DFT results

We ran DFT (LDA) on CaMgScIn in F-43m and found that its unit cell volume is 374.3 Å³, its number of atoms in the cell is 16 and its volume per atom is 23.39 Å³.

When 1T-NiTe₂ in P3̄m1 is calculated with rVV10, the unit cell volume is 72.04 Å³ and the number of formula units Z is 1.